| crystal | symmetry | theory | result |
|---|---|---|---|
| CoRh | P6̄m2 | GGA-PBE | cell volume (2 atoms) 25.83 Å³; volume per atom 12.91 Å³ |
| Pb2BiSbSe5 | Cm | r²SCAN | unit cell volume (18 atoms) 559.2 Å³ |
| Na₆C₄N₄ | C2/m | r²SCAN | volume of the unit cell 380.0 Å³; number of formula units Z 2 |
| GaCu₂Ca₃ | P4/mmm | MACE-MPA-0 (machine-learned potential) | unit cell volume 140.1 Å³; number of formula units Z 1 |